First-principles data

K3LaBi2O6 (P-3m1) by DFT (r2SCAN) -> average QTAIM atomic volume of K 20.3 Å3, average QTAIM atomic volume of La 18.5 Å3, average QTAIM atomic volume of Bi 29.2 Å3, average QTAIM atomic volume of O 18.3 Å3
orthorhombic Pd5In2Ga (Pbam) by DFT (r2SCAN) -> average QTAIM atomic volume of Pd 17.2 Å3, average QTAIM atomic volume of In 14.9 Å3, average QTAIM atomic volume of Ga 12.2 Å3
tetragonal Zr4CoCu (P4/mcc) by DFT (r2SCAN) -> average QTAIM atomic volume of Zr 18.6 Å3, average QTAIM atomic volume of Co 18.7 Å3, average QTAIM atomic volume of Cu 19.2 Å3
RuBrCl2 (Ama2) by r2SCAN+rVV10 -> average QTAIM atomic volume of Ru 13.2 Å3, average QTAIM atomic volume of Br 29.7 Å3, average QTAIM atomic volume of Cl 25.7 Å3
monoclinic Ba2VSe4 (P21/m) by r2SCAN+rVV10 -> average QTAIM atomic volume of Ba 27.6 Å3, average QTAIM atomic volume of V 11.2 Å3, average QTAIM atomic volume of Se 36.1 Å3
monoclinic C14H10Au2CuN6 (P21/c) by r2SCAN+rVV10 -> average QTAIM atomic volume of Cu 9.5 Å3, average QTAIM atomic volume of Au 29.1 Å3, average QTAIM atomic volume of C 10.7 Å3, average QTAIM atomic volume of N 17.4 Å3, average QTAIM atomic volume of H 6.1 Å3
monoclinic Pd7Bi2Te2 (C2/m) by DFT (r2SCAN) -> average QTAIM atomic volume of Pd 18.1 Å3, average QTAIM atomic volume of Bi 22.6 Å3, average QTAIM atomic volume of Te 23.1 Å3
triclinic C9H13F6N2O2PRu (P1) by r2SCAN+rVV10 -> average QTAIM atomic volume of F 14.6 Å3
monoclinic La6N5F (C2/m) by DFT (r2SCAN) -> average QTAIM atomic volume of La 20.8 Å3, average QTAIM atomic volume of N 16.7 Å3, average QTAIM atomic volume of F 13.3 Å3
Y3SiO (Pnma) by DFT (r2SCAN) -> average QTAIM atomic volume of Y 18.6 Å3, average QTAIM atomic volume of Si 34.1 Å3, average QTAIM atomic volume of O 14.2 Å3
orthorhombic CaLaAl3O7 (Cmm2) by DFT (r2SCAN) -> average QTAIM atomic volume of Ca 12.5 Å3, average QTAIM atomic volume of La 18.6 Å3, average QTAIM atomic volume of Al 3.5 Å3, average QTAIM atomic volume of O 16.4 Å3
triclinic C7H6S5 (P-1) by r2SCAN+rVV10 -> average QTAIM atomic volume of C 9.8 Å3, average QTAIM atomic volume of H 6.7 Å3, average QTAIM atomic volume of S 25.5 Å3
rhombohedral Na3CeSb3Se8 (R-3m) by r2SCAN+rVV10 -> average QTAIM atomic volume of Na 9.7 Å3, average QTAIM atomic volume of Ce 19.4 Å3, average QTAIM atomic volume of Sb 21.9 Å3, average QTAIM atomic volume of Se 36.4 Å3
Na2LiInI4 (Cmcm) by r2SCAN+rVV10 -> average QTAIM atomic volume of Na 10.2 Å3, average QTAIM atomic volume of Li 3.9 Å3, average QTAIM atomic volume of In 32.8 Å3, average QTAIM atomic volume of I 54.1 Å3
orthorhombic UGeTe4 (Cmc21) by r2SCAN+rVV10 -> average QTAIM atomic volume of U 21.7 Å3, average QTAIM atomic volume of Ge 21.7 Å3, average QTAIM atomic volume of Te 37.7 Å3
orthorhombic Co2FeCl6 (Ibam) by r2SCAN+U+rVV10 -> average QTAIM atomic volume of Co 12.7 Å3, average QTAIM atomic volume of Fe 13.2 Å3, average QTAIM atomic volume of Cl 31.7 Å3
Nd11Ni4In9 (Cmmm) by DFT (r2SCAN) -> average QTAIM atomic volume of Nd 22.6 Å3, average QTAIM atomic volume of Ni 21.1 Å3, average QTAIM atomic volume of In 31.6 Å3
KSn2(PO4)3 (R-3c) by DFT (r2SCAN) -> average QTAIM atomic volume of K 20.4 Å3, average QTAIM atomic volume of Sn 9.4 Å3, average QTAIM atomic volume of P 2.7 Å3, average QTAIM atomic volume of O 16.4 Å3
Ca2Pt2Zn (C2/c) by DFT (r2SCAN) -> average QTAIM atomic volume of Ca 14.0 Å3, average QTAIM atomic volume of Pt 29.3 Å3, average QTAIM atomic volume of Zn 18.8 Å3
Mn2PtN (Pmmn) by DFT (r2SCAN) -> average QTAIM atomic volume of Mn 9.5 Å3, average QTAIM atomic volume of Pt 19.3 Å3, average QTAIM atomic volume of N 10.1 Å3
B1 lead sulphide by r2SCAN+rVV10 -> average QTAIM atomic volume of Pb 24.4 Å3, average QTAIM atomic volume of S 28.1 Å3
orthorhombic Sr4As3 (Pbam) by r2SCAN+rVV10 -> average QTAIM atomic volume of Sr 21.0 Å3, average QTAIM atomic volume of As 42.8 Å3
triclinic Na2AgPdF6 (P1) by DFT (r2SCAN) -> average QTAIM atomic volume of Na 8.4 Å3, average QTAIM atomic volume of Ag 18.8 Å3, average QTAIM atomic volume of Pd 12.9 Å3, average QTAIM atomic volume of F 15.4 Å3
tetragonal Ca2MgIr4Ge3 (P-4m2) by DFT (r2SCAN) -> average QTAIM atomic volume of Ca 13.1 Å3, average QTAIM atomic volume of Mg 5.5 Å3, average QTAIM atomic volume of Ir 25.4 Å3, average QTAIM atomic volume of Ge 16.0 Å3